Calculated properties

Task: estimate the r2SCAN + spin-orbit coupling result for Mn2CuGa4 (I4/mmm, No. 139).
Answer: orbital moment of Cu for c-axis magnetisation 0.003 μ_B and orbital magnetic moment of copper with spins along the a axis 0.005 μ_B

Task: estimate the r2SCAN + spin-orbit coupling result for CaTiSb (P4/nmm).
Answer: orbital magnetic moment of titanium with spins along [1 −1 0] -0.012 μ_B

Q: What does r2SCAN + spin-orbit coupling give for hcp Ni (P63/mmc)?
A: The orbital moment of Ni for c-axis magnetisation is 0.050 μ_B and the orbital magnetic moment of nickel with spins along the a axis is 0.054 μ_B.

Q: What does r2SCAN + spin-orbit coupling give for Ag2TiF7 (C2/c, No. 15)?
A: The orbital magnetic moment of silver with spins along [4 0 −1] is 0.022 μ_B and the μ_orb of Ag (spins ∥ b) is 0.083 μ_B.

Q: What does r2SCAN + spin-orbit coupling give for Nb2Fe3Ge (R-3m)?
A: The orbital moment of Fe for c-axis magnetisation is 0.046 μ_B and the orbital magnetic moment of niobium with spins along the a axis is -0.004 μ_B.

Task: estimate the r2SCAN + spin-orbit coupling result for Co3Al (P4/mmm, No. 123).
Answer: orbital moment of Al for c-axis magnetisation -0.002 μ_B and orbital magnetic moment of aluminum with spins along the a axis -0.002 μ_B

Task: estimate the r2SCAN + spin-orbit coupling result for Cs3MnH6 (Fm-3m, No. 225).
Answer: orbital magnetic moment of manganese with spins along the a axis -0.005 μ_B

Q: What does r2SCAN + spin-orbit coupling give for Ga2CrTe4 (P-3m1, No. 164)?
A: The orbital moment of Cr for c-axis magnetisation is 0.044 μ_B and the orbital magnetic moment of chromium with spins along the a axis is -0.001 μ_B.